Simulation summary

F1 S1 Sm1 (P4/nmm, no. 129) by vdW-DF2 (remark: other calculations of this phase find no net moment) -> total magnetic moment per formula unit 5.00 μB
Hg1 O6 Pb2 W1 (C2, no. 5) by r2SCAN meta-GGA -> total magnetic moment per formula unit 0.00 μB
Fe1 K1 O3 Rb1 (P-1, no. 2) by r2SCAN+U -> total magnetic moment per formula unit 0.00 μB
Ac1 In1 Te4 Tl2 (I-42m, no. 121) by r2SCAN+rVV10 -> total magnetic moment per formula unit 0.00 μB